Calculated properties

| formula | symmetry | functional | remark | result |
|---|---|---|---|---|
| Mn1 Se4 Zn3 | I-42m, no. 121 | r2SCAN | - | mean spins with what they induce (Mn) 5 μB |
| I3 O1 W1 | P4_2/mnm, no. 136 | r2SCAN+U+rVV10 | - | mean spins with what they induce (W) 1 μB |
| Cr1 Mn2 V3 | P4/mmm, no. 123 | r2SCAN | - | mean spins with what they induce (Cr) 1.89 μB; mean spins with what they induce (Mn) 2.25 μB |
| Al3 Cu1 Zr2 | R-3m, no. 166 | r2SCAN | - | mean spins with what they induce (Zr) 0.73 μB |
| Ca2 O3 V1 | Immm, no. 71 | r2SCAN | - | mean spins with what they induce (V) 2.87 μB |
| As1 Ba1 O6 Pt1 | P312, no. 149 | r2SCAN | - | mean spins with what they induce (Pt) 1 μB |
| MnNb4O12 | P1 | r2SCAN+U | - | mean spins with what they induce (Mn) 3 μB |
| Ag1 Ce1 Cl8 Na2 | P-1, no. 2 | r2SCAN+rVV10 | - | mean spins with what they induce (Ag) 1 μB |
| Cs2LiVCl6 | P-3m1 | r2SCAN+U+rVV10 | - | mean spins with what they induce (V) 2 μB |
| Ca1 Ni2 O8 P2 | R-3, no. 148 | r2SCAN+U | - | mean spins with what they induce (Ni) 2 μB |
| B1 Ga1 Ni1 O4 | Cmcm, no. 63 | r2SCAN+U | - | mean spins with what they induce (Ni) 2 μB |
| Cs2CuCl4 | Pnma | r2SCAN+U+rVV10 | - | mean spins with what they induce (Cu) 1 μB |
| Fe2 Sc3 Zn1 | P4/mmm, no. 123 | r2SCAN | - | mean spins with what they induce (Fe) 1.54 μB |
| Fe2 Si3 Y1 | Cmcm, no. 63 | r2SCAN | - | mean spins with what they induce (Fe) 1.37 μB |
| Cu2 Na2 O6 Te1 | C2/m, no. 12 | r2SCAN+U | - | mean spins with what they induce (Cu) 1 μB |
| Cr1 Ge1 Zr1 | Pnma, no. 62 | r2SCAN | - | mean spins with what they induce (Cr) 2.8 μB |
| As2 Co1 O10 Te2 | P-1, no. 2 | r2SCAN+U | - | mean spins with what they induce (Co) 3 μB |
| Mo2 O23 P4 Si4 | P-1, no. 2 | r2SCAN+U | - | mean spins with what they induce (Mo) 1 μB |
| Br1 Cl2 Mn1 Na1 | Cmcm, no. 63 | r2SCAN+U | - | mean spins with what they induce (Mn) 5 μB |
| Sc2Ti2GeSi | P4mm | r2SCAN | - | mean spins with what they induce (Ti) 0.70 μB |
| Na2NiRhF8 | Cmmm | r2SCAN+U | - | mean spins with what they induce (Ni) 2 μB; mean spins with what they induce (Rh) 1 μB |
| Cr1 F6 In2 Zn1 | I4/mmm, no. 139 | r2SCAN+U | - | mean spins with what they induce (Cr) 4 μB |
| spinel cadmium dichromium tetraoxide | Fd-3m, no. 227 | r2SCAN+U | - | mean spins with what they induce (Cr) 3 μB |
| Cr1 N1 Pt1 Ti2 | P4/mmm, no. 123 | r2SCAN | With all its spins parallel, the crystal lies 67 meV per spin above this order in r2SCAN, which is far less than in the model. So its spins don't follow the model, and none of these values can be relied on | mean spins with what they induce (Cr) 2.71 μB |